Simulation summary

r²SCAN with HSE06 band edges run on BeSeO3·H2O (P212121) (remark: only lower bounds) finished: p-type limit of E_F − E_V = 1.23 eV, depth of the n-type pinning level below E_C = 2.56 eV